DFT (r2SCAN) gives Sr(BF₄)Br (Pmn2₁, #31) an electron mass (along c) of 0.49 m_e, an electron mass (along a) of 0.56 m_e and an electron mass (along b) of 0.57 m_e.
r2SCAN+U gives Mg₁₄ZnCrO₁₆ (Pmmm, #47) an electron mass (along a) of 0.63 m_e, an electron mass (along c) of 2.1 m_e and an electron mass (along b) of 18 m_e.
r2SCAN+rVV10 gives Rb₂LiNbS₄ (Fddd, #70) an electron mass (along a) of 0.96 m_e, an electron mass (along b) of 1.9 m_e and an electron mass (along c) of 4.1 m_e.
r2SCAN+rVV10 predicts that NaZnAsSe3 (P21/m) has an electron mass (along b) of 0.12 m_e, an electron mass (at 5° from a) of 0.65 m_e and an electron mass (at 5° from the normal to the ab plane) of 2.1 m_e.